Simulation summary

Within HSE06, Al_Sn in wurtzite-stannite CZTS is found to have a (0/-) level relative to the valence band maximum of 0.07 eV and a (0/-) level's depth below the conduction band minimum of 1.15 eV.

Within r2SCAN, Pd6Cu5Te in Immm is found to have a stiffness coefficient c44 of 75.6 GPa, a stiffness coefficient c55 of 47.3 GPa and a stiffness coefficient c66 of 83.0 GPa.

orthorhombic Li5AgCu4 in Cmmm was studied in HSE06, where its mean atomic volume equals 14.3 A^3/atom.

trigonal GeSSe in P3m1 (keeping the HfSSe lattice) was studied in rSCAN, where its calculated minimum vertical band gap equals 0.634 eV.